Calculated properties

Calculations on Hg2Zn3S2Te3 (R3m) (ε_biax = +1% in the (10-10) plane, all other strains zero) with r2SCAN yield a lowest optical phonon at the zone centre (negative if imaginary) of 19.69 cm⁻¹.
Calculations on NiPt (R-3m) (+1.5% biaxial strain in the (10-10) plane) with CHGNet 0.3.0 (machine-learned potential) yield a lowest optical phonon at the zone centre (negative if imaginary) of 42.39 cm⁻¹.
With PBEsol, we obtain for TaNbCN (P63mc) a lowest optical phonon at the zone centre (negative if imaginary) of 84.21 cm⁻¹, a resistivity from phonons at 300 K (in the basal plane) of 18.11 μΩ cm, a resistivity from phonons at 300 K (along c) of 29.85 μΩ cm, an electron-phonon coupling constant λ of 0.679 and an electrons' mean free path at 300 K of 5.149 nm.
Calculations on CaGeAs2O8 (C2/m) with MACE-MPA-0 (machine-learned potential) yield a lowest optical phonon at the zone centre (negative if imaginary) of 23.21 cm⁻¹.
With PBEsol, we obtain for Al3NP2 (P3m1) (-2% biaxial strain in the (0001) plane) a lowest optical phonon at the zone centre (negative if imaginary) of 82.54 cm⁻¹.
Calculations on Hg2Zn3Se4Te (R3m) ((0001) plane strained biaxially by -1%) with SevenNet-l3i5+D3(BJ) (machine-learned potential) yield a lowest optical phonon at the zone centre (negative if imaginary) of 17.59 cm⁻¹.
Calculations on Rb2SiP2 (Ibam) (on the lattice of K2SiP2) with PBEsol yield a lowest optical phonon at the zone centre (negative if imaginary) of 60.71 cm⁻¹, a mean electronic relative permittivity of 5.841 and a long-wavelength refractive index (mean over directions) of 2.417.
With PBEsol, we obtain for Ta5Mo (Cmmm) a lowest optical phonon at the zone centre (negative if imaginary) of 93.30 cm⁻¹.
Calculations on Cd4SSeTe2 (P3m1) with PBEsol yield a lowest optical phonon at the zone centre (negative if imaginary) of 23.11 cm⁻¹.
Calculations on L10 FePt (P4/mmm) (at 6 GPa) with LDA yield a lowest optical phonon at the zone centre (negative if imaginary) of 178.9 cm⁻¹.
With PET-MAD-S 1.6 (machine-learned potential), we obtain for Cs2RbAsF6 (Fm-3m) (+1.6% uniaxial deformation along [110], cell otherwise fixed) a lowest optical phonon at the zone centre (negative if imaginary) of -67.39 cm⁻¹.
With PET-MAD-S 1.6 (machine-learned potential), we obtain for SrHgIn2Ge (I4mm) (-1.6% biaxial strain in the (110) plane) a lowest optical phonon at the zone centre (negative if imaginary) of 30.55 cm⁻¹.